Calculated properties

Ag2Se8Sn3 [C2/m] by r2SCAN+rVV10 (remark: metallic, and in good metals electrons carry most of the heat) -> bulk over shear modulus 3.31, longitudinal sound speed 3.42 km/s, transverse sound speed 1.59 km/s, mean sound speed 1.79 km/s, Debye temperature 180 K, minimum lattice thermal conductivity 0.42 W/(m K)
RbO2F2 [C2/m] by PBEsol (remark: without LO-TO splitting) -> highest zone-center phonon 1602 cm⁻¹
Ni7Y2Zn3 [P2/m] by r2SCAN -> unscreened plasma energy of free electrons 3.32 eV, least unscreened plasma energy over polarisations 3.06 eV, lowest plasmon 13.18 eV, plasmonic quality −ε1/ε2 at 633 nm 0.32, sunlight absorbed by an opaque piece 35 %, daylight through a 10 nm film 24 %
GaInS2Te [Cc] by r2SCAN (remark: doubtful) -> hole mass (harmonic mean over directions) 1.917 m_e
C14H10N4O6Zn [P-1] by r2SCAN+rVV10 -> elastic constant (C44) 6.0 GPa, elastic constant (C55) 16.5 GPa, elastic constant (C66) 7.7 GPa, elastic constant (C14) 3.9 GPa, elastic constant (C15) -12.8 GPa, elastic constant (C16) -7.9 GPa
Pt3Tc/Al2O3 by r2SCAN with HSE06 band edges (remark: a learned potential made the glass; doubtful) -> hole barrier 3.268 eV
MnSi6 [Cmcm] by r2SCAN -> density 3.971 g/cm³, mean distance to the nearest neighbour 2.390 Å, lattice constant a 7.562 Å, lattice constant b 5.550 Å, lattice constant c 8.905 Å, mean distance from the Si site to its 11 nearest neighbours 2.671 Å
C10H22Br2N4O2 [P-1] by r2SCAN+rVV10 -> electrons per atom (filled shells, C 2p) 2.7, band centre from the valence band top (filled shells, C 2p) -5.40 eV, electrons per atom (filled shells, H 1s) 0.6, band centre from the valence band top (filled shells, H 1s) -5.71 eV, electrons per atom (filled shells, O 2p) 4.7, band centre from the valence band top (filled shells, O 2p) -3.11 eV
Ca2P3Pt4 [I-4m2] by r2SCAN -> unscreened plasma energy of free electrons 3.03 eV, least unscreened plasma energy over polarisations 1.95 eV, sunlight absorbed by an opaque piece 50 %, daylight through a 10 nm film 34 %, mean interband ε2 from 800 to 2500 nm 21
CuIrLa2 [Amm2] by r2SCAN -> electrons per atom (filled shells, Cu 3d) 9.7, band centre from the Fermi level (filled shells, Cu 3d) -3.33 eV
P3Ti3V2 [P63/mcm] by r2SCAN -> states at the Fermi level 0.70 per eV per atom
Pt2Cu2Au [Cmmm] by r2SCAN -> states at the Fermi level per eV per atom of its element (Pt 5d) 0.89, states at the Fermi level per eV per atom of its element (Cu 3d) 0.23, states at the Fermi level per eV per atom of its element (Au 5d) 0.060
Sc3Al4 [Immm] by r2SCAN -> interband ε2 (3 eV) 12, interband ε2 (5 eV) 9.4
R-3 Ba2BiSbO6(10-14) on P-4m2 CdZnTe2(112) [zincblende (110)] by r2SCAN+rVV10 -> work of separation 0.53 J/m², shortest distance across 1.96 Å, interface dipole -1.10 eV
GeNdTi [P4/nmm] by r2SCAN -> resistivity times mean free path along worst axis 23.6 ×10⁻¹⁶ Ω m², spin polarisation of current 39 %
Fe4Ir15V [P4/mmm] by r2SCAN -> magnetic moment 0.00 μB per atom
Pt3Y2Zn [P63/mmc] by r2SCAN -> unscreened plasma energy of free electrons 4.03 eV, least unscreened plasma energy over polarisations 3.26 eV, lowest plasmon 11.75 eV, sunlight absorbed by an opaque piece 42 %, daylight through a 10 nm film 21 %, width of hyperbolic range 0.00 eV
F4V [Pbam] by HSE06 -> sizes of the largest moments within atomic spheres (V) 0.76 μB
SrCaTe2 [R-3m] by PET-OMAD-S (machine-learned potential) -> elastic constant C44 30.79 GPa, Poisson's ratio (Hill average) 0.242, longitudinal speed of sound in a polycrystal 3.789 km/s, transverse speed of sound in a polycrystal 2.211 km/s, elastic Debye temperature 226.3 K
Al8BaCa3 [R3m], Ba(Ca)^{0} (next to 12 Al, 3 Ba and 1 Ca), 48-atom cell by HSE06 -> density of states within about 0.4 eV of the Fermi level 0.432 states/eV per atom
amorphous Ti73Al27 oxide by r2SCAN+rVV10 (remark: a learned potential made the glass) -> harmonic heat capacity (100 K) 0.232 J/(g K), harmonic heat capacity (150 K) 0.390 J/(g K), harmonic heat capacity (200 K) 0.521 J/(g K), harmonic heat capacity (250 K) 0.623 J/(g K), harmonic heat capacity (300 K) 0.699 J/(g K), harmonic heat capacity (400 K) 0.799 J/(g K)
CsLi2BiI6 [R-3] by r2SCAN shifted to the HSE06 gap + spin-orbit coupling -> refractive index at 589 nm (across c) 2.43, refractive index at 589 nm (along c) 2.27
Cu6Ga5Sc3 [C2/m], V(Ga)^{0} (5-fold site), 28-atom cell, from the pure elements by HSE06 (remark: doubtful: it includes the strain energy of another functional's geometry) -> formation energy 1.78 eV
NO3Zr8 [C2/m] by r2SCAN -> mean Bader charge (Zr) 0.90 e, mean Bader charge (O) -1.51 e, mean Bader charge (N) -1.95 e